DFT results

According to vdW-DF3-opt2, orthorhombic SiS$_2$ [#72] has a volume of the unit cell of 285.4 Å³, a number of atoms in the cell of 12 and a volume per atom of 23.78 Å³.

At the r2SCAN+rVV10 level, NiTa2Se2S3 [Cmcm] shows a unit cell volume (Z = 4) of 663.4 Å³.

According to PBEsol, zinc-blende AlP [F-43m] has a unit cell volume (8 atoms) of 163.4 Å³ and a volume per atom of 20.43 Å³.

According to r2SCAN, Hf$_4$N [#221] has a unit-cell volume (5 atoms) of 90.80 Å³.

According to r2SCAN, AgCu [P63/mmc] has a unit cell volume of 65.92 Å³, a number of atoms in the cell of 4 and a volume per atom of 16.48 Å³.

At the HSE06 level, Ti$_3$Si [#225] shows a unit cell volume of 246.5 Å³ and a number of atoms in the cell of 16.

According to PBEsol, Sc$_4$SbAs$_3$O$_{12}$ [#160] has a cell volume V (hexagonal axes, 60 atoms) of 864.2 Å³.

According to r2SCAN+rVV10, Rb$_5$NbS$_4$F$_2$ [#38] has a unit-cell volume of 753.6 Å³ and a number of atoms in the cell of 24.

At the PET-OMat-S (machine-learned potential) level, TaRhNi [#194] shows a volume of the unit cell of 84.84 Å³, a number of atoms in the cell of 6 and a volume per atom of 14.14 Å³.

According to r2SCAN, LaMnRuP$_2$ [#119] has a unit cell volume of 169.2 Å³, a number of atoms in the cell of 10 and a volume per atom of 16.92 Å³.

According to r2SCAN, scacchite (MnCl$_2$) has a unit cell volume (hexagonal axes) of 213.8 Å³ and a number of atoms in the cell of 9.

According to r2SCAN, Fe2Pt [Cmmm] has a cell volume V (12 atoms) of 161.3 Å³ and a volume per atom of 13.44 Å³.

According to PBE, TaSbO$_5$ [#6] has a volume of the unit cell of 98.88 Å³, a number of atoms in the cell of 7 and a volume per atom of 14.13 Å³.

At the OFR2 level, CsCl-type TaRu shows a unit cell volume (Z = 1) of 31.11 Å³ and a volume per atom of 15.55 Å³.

According to r2SCAN, Ba$_4$CdO$_5$ [#87] has a volume of the unit cell (20 atoms) of 390.1 Å³.

At the PET-OMAD-S (machine-learned potential) level, Si$_2$GeSn [#8] shows a unit-cell volume of 382.4 Å³ and a number of formula units Z of 4.

According to r2SCAN+D3(BJ), 1T-PtS$_2$ has a unit-cell volume of 55.51 Å³, a number of formula units Z of 1 and a volume per atom of 18.50 Å³.

At the r2SCAN level, CsCl-type ZrRu shows a cell volume (Z = 1) of 34.71 Å³ and a volume per atom of 17.36 Å³.

According to r2SCAN, AcMnPO [#129] has a unit-cell volume (8 atoms) of 157.0 Å³.

According to PET-OMat-S (machine-learned potential), Sr$_3$CdSb$_2$O$_9$ [#164] has a cell volume V (15 atoms) of 213.8 Å³.

At the r2SCAN+rVV10 level, Hg3TeS2 [C2] shows a volume of the conventional unit cell (Z = 4) of 639.0 Å³.

According to PBE, In2ScAlN4 [P3m1] has a cell volume (8 atoms) of 114.6 Å³.

According to HISS, Sn$_2$PbSi [#122] has a volume of the conventional unit cell (16 atoms) of 501.5 Å³.

According to r2SCAN, Cu$_2$CdSiO$_4$ [#12] has a cell volume (Z = 2) of 185.6 Å³.